Simulation summary

Q: What does GGA-PBEsol give for ε-Cu3Sn (Pmmn, orthorhombic) ((001) in-plane biaxial strain of +2.4%)?
A: The longest Sn–neighbour distance in the first coordination sphere is 2.790 Å and the out-of-plane strain normal to (001) is -3.183 %.

Q: What does GGA-PBE give for Na6Sn2S7 (C2/c) (-0.75% biaxial strain in the (100) plane)?
A: The longest Sn–neighbour distance in the first coordination sphere is 2.468 Å and the out-of-plane strain normal to (100) is 1.126 %.